HSE06 with spin–orbit coupling gives CaRhIn₄ in Pmma a σ/τ (undoped, 300 K) of 300 ×10¹⁸ per Ω m s, a σ/τ (undoped, 600 K) of 300 ×10¹⁸ per Ω m s and a σ/τ (undoped, 900 K) of 300 ×10¹⁸ per Ω m s. r2SCAN predicts that Zr3TiAl8 in R3m has an E_form of -0.54 eV/atom. r2SCAN with spin–orbit coupling gives CB electrons in Ag₂ZnSiO₄ in I4̄ (remark: The undoped crystal's own electrons and holes change the coefficient by 10 μV/K or more up to 10¹⁸ per cm³ at 900 K, and the second set's often at heavier doping and lower temperature too. Those values hang on the gap, and on giving electrons and holes the same relaxation time. r2SCAN usually makes a gap too narrow. HSE06 gives these bands a gap of 2.06 eV) a thermopower S with 1e+18 carriers/cm³ at 900 K of -405 μV K⁻¹, a thermopower S with 1e+19 carriers/cm³ at 900 K of -300 μV K⁻¹ and a thermopower S with 1e+20 carriers/cm³ at 900 K of -129 μV K⁻¹. r2SCAN gives HfNbSi₂ in Pmc2₁ a width of the hyperbolic frequency range of 0.00 eV and a mean ε2 over 800–2500 nm (interband only, no Drude term) of 35. r2SCAN predicts that amorphous SiO2/HfO2 with an oxide layer of 50% Ce and 50% Ti (remark: a learned potential made the glass) has a Vth change of -0.348 V, a thickness increase of 2.73 Å and an energy per cation relative to the crystalline oxide of 0.350 eV. r2SCAN+rVV10 predicts that Cu₃Te₄ in C2/m has an atomic volume of 23.7 A^3/atom. r2SCAN+SOC predicts that Ti₂MoAl₃ in Cmmm has an electronic DOS in a window of about ±0.2 eV centered on the Fermi energy of 0.666 states/eV per atom. r2SCAN+U predicts that NaCd₂MoF₈ in Cmmm has an energy above the ground-state hull of 28 meV atom⁻¹ and a density ρ of 4.67 g/cm3. HSE06+D3(BJ) predicts that Sb₂Se in P4/nmm has a K0 of 42 GPa. r2SCAN+rVV10 gives a-Hf-Si-La-O (cation ratio Hf:Si:La = 46:39:15) (remark: a learned potential made the glass; this method failed its lab check; its conductivities tend to be low) an Allen-Feldman thermal conductivity at 100 K of 0.314 W/m·K, an Allen-Feldman thermal conductivity at 150 K of 0.421 W/m·K, an Allen-Feldman thermal conductivity at 200 K of 0.499 W/m·K, an Allen-Feldman thermal conductivity at 250 K of 0.556 W/m·K, an Allen-Feldman thermal conductivity at 400 K of 0.654 W/m·K and an Allen-Feldman thermal conductivity at 500 K of 0.688 W/m·K. r2SCAN+rVV10 gives BaPtBiSb in Cmcm an electron occupation of the 6p subshell per bismuth atom of 3.5, a barycentre of the filled part of the Bi 6p band referenced to the Fermi energy of -3.34 eV, an electron occupation of the 5s subshell per antimony atom of 1.8, a barycentre of the filled part of the Sb 5s band referenced to the Fermi energy of -9.50 eV, an electron occupation of the 5p subshell per antimony atom of 3.9 and a barycentre of the filled part of the Sb 5p band referenced to the Fermi energy of -2.90 eV. r2SCAN+rVV10 predicts that Cs₂Rb₃AgCl₆ in C2/m has a mean Bader effective charge QB of Cs of 0.85 e, a mean Bader effective charge QB of Rb of 0.85 e, a mean Bader effective charge QB of Ag of 0.59 e and a mean Bader effective charge QB of Cl of -0.81 e.